DFT results

formula, space group, functional, remark, result
chalcopyrite zinc germanium diarsenide, -, LC-ωPBE, -, volume of the unit cell (16 atoms) 343.4 Å³
BiSbO2S2, Cmmm, MACE-MPA-0 (machine-learned potential), -, unit cell volume 236.1 Å³; number of formula units Z 2
In3B3N5As, P3m1, rev-vdW-DF2, -, unit cell volume 139.5 Å³; number of atoms in the cell 12
TiGeO4, P6_3mc, MACE-MPA-0 (machine-learned potential), -, unit cell volume 276.9 Å³; number of atoms in the cell 12
HgZn, R-3m, DFT-LDA, doubtful: it relaxed to a cell whose proportions differ from the given one's by over 8%, unit cell volume (hexagonal axes) 110.1 Å³; number of atoms in the cell 6; volume per atom 18.35 Å³
alpha-As2Te3, C2/m, PET-OMat-S+D3(BJ) (machine-learned potential), -, unit-cell volume 550.6 Å³; number of atoms in the cell 20; volume per atom 27.53 Å³
RbAlBiH, P3m1, GGA-PBEsol, -, volume of the unit cell (4 atoms) 109.8 Å³
Mg3La4Sn, R-3m, MACE-MPA-0 (machine-learned potential), -, unit cell volume (hexagonal axes) 738.8 Å³; number of atoms in the cell 24